Calculated properties

[r2SCAN+rVV10] ScSbSe2Te (Cm, no. 8), nanosheet, layer count 1: cleavage energy = 0.3 J m⁻²
[r2SCAN+D3(BJ)] NbFeSe2 (P21/c, no. 14), nanosheet, layer count 1: cleavage energy = 0.4 J m⁻²
[r2SCAN+D3(BJ)] TaPtSe3Te (Cm, no. 8), nanosheet, 4 layers thick: cleavage energy = 0.4 J m⁻²
[r2SCAN+D3(BJ)-ATM] Y2CBr2 (R-3m, no. 166), nanosheet, 2 layers thick: cleavage energy = 0.2 J m⁻²
[rVV10] TaWMoSe6 (Cm, no. 8), nanosheet, layer count 1: cleavage energy = 0.5 J m⁻²
[rVV10] ZrBrCl (R3m, no. 160), nanosheet, 2 layers thick: cleavage energy = 0.4 J m⁻²
[r2SCAN+rVV10] CrSeI (Pmmn), sheet, 3 layers: cleavage energy = 0.3 J m⁻²
[PET-MAD-S 1.6+D3(BJ) (machine-learned potential)] InGaSeTe (P3m1, no. 156), nanosheet, 3 layers thick: cleavage energy = 0.3 J m⁻²